monoclinic Na3Cr2TiSe6 (space group C2/m) | DFT-r2SCAN | net magnetic moment: 0.58 μB/atom
M-carbon (C) | CHGNet 0.3.0 (machine-learned potential) (remark: without LO-TO splitting) | highest zone-center phonon frequency: 1278 cm-1; vs measured: C (diamond, Fd-3m): highest zone-centre phonon = 1332 cm⁻¹ (single crystal, T2g, Raman)
tetragonal CdIn2Se4 (space group I-42m) | DFT-PBEsol (remark: doubtful) | static dielectric constant: 11.9
double perovskite Ca2FeIrO6 | r2SCAN+U | field gradient Vzz (Ca): -2.31 ×10²¹ V/m² | field gradient's asymmetry (Ca): 0.11 | quadrupole coupling size (Ca): 2.28 MHz | highest NQR line (Ca): 0.488 MHz | field gradient Vzz (Fe): 3.48 ×10²¹ V/m² | field gradient's asymmetry (Fe): 0.44
tetragonal Ag2CdO4 (space group I4_1/amd), n-type carriers | HSE06 + SOC | highest power factor over relaxation time (300 K): 19 ×10¹⁰ W/(m K² s) | highest power factor over relaxation time (600 K): 39 ×10¹⁰ W/(m K² s) | highest power factor over relaxation time (900 K): 62 ×10¹⁰ W/(m K² s)
Heusler Rh2MnGe (space group Fm-3m), (331) surface | DFT-r2SCAN | surface energy: 1.70 J/m2
amorphous Si19.2La17.7O59.3N3.8 | DFT-r2SCAN (remark: a learned potential made the glass) | formation energy: -3.210 eV/atom
Cu2HPSe4 (space group P1), on the lattice of Cu2HPS4 | DFT-PBEsol | hole mass (harmonic mean over directions): 0.245 m_e
rhombohedral HgZnO2 (11-20) surface (space group R-3m), 9.6 Å thick layer | DFT (LDA) (remark: doubtful: it includes the strain energy of another functional's geometry) | surface energy: 0.66 J/m2
Cu2AgB (space group R3m) | PET-OMat-S (machine-learned potential) | elastic constant C44: 36.11 GPa | Poisson's ratio (Hill average): 0.414 | longitudinal speed of sound in a polycrystal: 4.199 km/s | transverse speed of sound in a polycrystal: 1.608 km/s | elastic Debye temperature: 235.4 K
GeSb2Te4(0001)/tetragonal GeO2(100) | r2SCAN+rVV10 with HSE06 band edges | valence offset (film less substrate): 4.05 eV | conduction offset (film less substrate): 0.528 eV
tetragonal Ca2La2Rh (space group P4/mmm) | DFT-r2SCAN | volume: 36.8 Å³/atom
InPO4(011)/Y2MoO6(100) | r2SCAN+rVV10 with HSE06 band edges | valence offset (film less substrate): -0.699 eV | conduction offset (film less substrate): 0.499 eV
tetragonal Ca3La2Fe2Nb2As2N6S (space group I4/mmm) | DFT-PBEsol | shear modulus: 64 GPa | Young's modulus: 159 GPa
triclinic C30H20Cl2 (space group P-1) | r2SCAN+rVV10 shifted to the HSE06 gap | calculated onset above band gap: 0.09 eV | onset of direct absorption at 10 per μm: 2.30 eV | direct absorption at 589 nm: 0.00 per μm | efficiency of an ideal solar cell 0.5 μm thick by direct absorption: 9.1 %
In3Al (space group R-3m) | DFT-r2SCAN | states at the Fermi level: 0.45 per eV per atom